Computed values

DFT (r2SCAN) predicts that InTi2OTe2 (P4/mmm) has a volume of the unit cell of 139.5 Å³ and a number of atoms in the cell of 6.
DFT (PBEsol) predicts that Pd3Se (Cmcm) has a volume of the unit cell (Z = 4) of 253.9 Å³.
DFT (r2SCAN) gives Al4NP2Sb (P-4m2) a volume of the unit cell (Z = 1) of 152.8 Å³.
DFT (r2SCAN) gives orthorhombic InS (Pnnm) a volume of the unit cell (8 atoms) of 199.0 Å³ and a volume per atom of 24.88 Å³.
WC gives RbGeO6I (P312) a volume of the unit cell (9 atoms) of 146.5 Å³.
SevenNet-l3i5 (machine-learned potential) predicts that Mn3Ge (P63/mmc) has a volume of the unit cell (Z = 2) of 96.75 Å³.
DFT (r2SCAN) predicts that WRh6Sn (P4/mmm) has a volume of the unit cell of 116.7 Å³, a number of formula units Z of 1 and a volume per atom of 14.59 Å³.
DFT (r2SCAN) gives Mg2MnZn3 (R-3m) a volume of the unit cell (hexagonal axes) of 293.6 Å³ and a number of formula units Z of 3.